Computed values

We ran r2SCAN on tetragonal Y-Sc-Cu compound YSc4Cu5 (space group P4/mmm) and found that its E_hull is 12 meV/atom, its cohesive energy of the solid is 4.22 eV atom⁻¹, its total DOS at the Fermi energy is 0.58 per eV per atom, its bare electronic specific heat coefficient γ is 13.7 mJ/(mol K²) and its density is 5.52 g/cm^3.
We ran r2SCAN+rVV10 on tetragonal Cs-Tl-Bi compound CsTl6Bi2 (space group P4/mmm) and found that its E_hull is 35 meV/atom, its cohesive energy of the solid is 2.34 eV atom⁻¹, its total DOS at the Fermi energy is 0.53 per eV per atom, its bare electronic specific heat coefficient γ is 11.25 mJ/(mol K²), its density is 9.51 g/cm^3 and its ΔEf with SOC is -0.138 eV atom⁻¹.
We ran r2SCAN on monoclinic Zn2GeAs3 (space group Cc) and found that its E_hull is 60 meV/atom, its cohesive energy of the solid is 2.74 eV atom⁻¹, its total DOS at the Fermi energy is 0.36 per eV per atom, its bare electronic specific heat coefficient γ is 5.04 mJ/(mol K²) and its density is 5.31 g/cm^3.
We ran r2SCAN+rVV10 on tetragonal strontium calcium gallium nitride SrCa2GaN (space group P4/mmm) and found that its E_hull is 92 meV/atom, its cohesive energy of the solid is 3.51 eV atom⁻¹, its total DOS at the Fermi energy is 0.43 per eV per atom, its bare electronic specific heat coefficient γ is 5.10 mJ/(mol K²) and its density is 3.42 g/cm^3.